Simulation summary

Calculations on Ti3Pt (Pm-3m) with DFT-LDA yield a volume of the unit cell (4 atoms) of 61.12 Å³. Calculations on body-centered cubic V with DFT (PBEsol) yield a volume of the unit cell of 25.92 Å³ and a number of atoms in the cell of 2. Calculations on TaCuGaAl (Pmmm, orthorhombic) with DFT (PBEsol) yield a volume of the unit cell of 57.72 Å³ and a number of atoms in the cell of 4. With PBEsol+D3, we obtain for zincblende AlP (F-43m, cubic) a volume of the unit cell (Z = 4) of 162.0 Å³. Calculations on KZn4P3 (P4/mmm, tetragonal) with r2SCAN meta-GGA yield a volume of the unit cell of 159.7 Å³, a number of formula units Z of 1 and a volume per atom of 19.96 Å³. Calculations on RbCoO2 (P2_1/c, monoclinic) with r2SCAN+U yield a volume of the unit cell (Z = 4) of 281.3 Å³. Calculations on InAlTe2 (Cm, monoclinic) with DFT (PBEsol) yield a volume of the unit cell of 472.0 Å³, a number of formula units Z of 4 and a volume per atom of 29.50 Å³. Calculations on La4CuIn3 (Pmm2, orthorhombic) with PET-OMat-S (machine-learned potential) yield a volume of the unit cell (Z = 1) of 248.4 Å³. With DFT (PBEsol), we obtain for Ti2NbMoN4 (Cmmm, orthorhombic) a volume of the unit cell (Z = 2) of 156.2 Å³. With PET-OMat-S (machine-learned potential), we obtain for NbVN2 (P-6, hexagonal) a volume of the unit cell (12 atoms) of 119.0 Å³. With revPBE+D3, we obtain for ZrIrSn (P-62c, hexagonal) a volume of the unit cell (18 atoms) of 335.0 Å³. Calculations on BaZn2Si2 (Imm2, orthorhombic) with DFT (PBEsol) yield a volume of the unit cell of 199.1 Å³ and a number of atoms in the cell of 10. Calculations on Ba3YU2O9 (Cm) with r2SCAN+U yield a volume of the unit cell of 509.7 Å³ and a number of atoms in the cell of 30. Calculations on Hg2AuNbF6 (P-31m, trigonal) with vdW-DF3-opt2 yield a volume of the unit cell (Z = 1) of 158.2 Å³. With r2SCAN meta-GGA, we obtain for Nb6In3C4 (P63/mmc) a volume of the unit cell of 390.3 Å³, a number of formula units Z of 2 and a volume per atom of 15.01 Å³. Calculations on HgGaS2Cl (P2_1, monoclinic) with r2SCAN+rVV10 yield a volume of the unit cell of 237.8 Å³ and a number of atoms in the cell of 10. With r2SCAN+rVV10, we obtain for K2TcO3F3 (P3m1, trigonal) a volume of the unit cell of 128.1 Å³ and a number of atoms in the cell of 9. Calculations on Hf2CSe MAX phase with PET-MAD-S 1.6 (machine-learned potential) yield a volume of the unit cell of 126.2 Å³, a number of atoms in the cell of 8 and a volume per atom of 15.78 Å³. Calculations on TiPt2S2Se4 (Cm) with rev-vdW-DF2 yield a volume of the unit cell (Z = 2) of 370.9 Å³. Calculations on PtCuAl2 (I4/mmm, tetragonal) with vdW-DF2 yield a volume of the unit cell of 119.5 Å³, a number of atoms in the cell of 8 and a volume per atom of 14.94 Å³. Calculations on MnNiP (P-62m, hexagonal) with DFT (PBEsol) yield a volume of the unit cell (Z = 3) of 98.50 Å³. Calculations on BaGa2PbO6 (R-3) with DFT (PBEsol) yield a volume of the unit cell (hexagonal axes, Z = 3) of 465.9 Å³. With r2SCAN meta-GGA, we obtain for MgZrNi (P-62m, hexagonal) a volume of the unit cell (Z = 3) of 155.1 Å³. Calculations on ZrSnS2Te2 (Pm, monoclinic) with rVV10 yield a volume of the unit cell of 174.5 Å³ and a number of formula units Z of 1.